DFT results

r2SCAN, from the Fermi surface run on GeF3 in #221 finished: mean plasma frequency = 4.11 eV
r2SCAN, from the Fermi surface run on Ni5Mn3 in #65 finished: mean plasma frequency = 3.62 eV
r2SCAN, from the Fermi surface run on Au3PtH in #160 finished: mean plasma frequency = 7.64 eV
r2SCAN+rVV10, from the Fermi surface run on Ca6PdSi2 in P-62m finished: mean plasma frequency = 1.52 eV